Task: estimate the DFT-r2SCAN result for orthorhombic Ti3ON (Imm2).
Answer: unit-cell volume (10 atoms) 112.0 Å³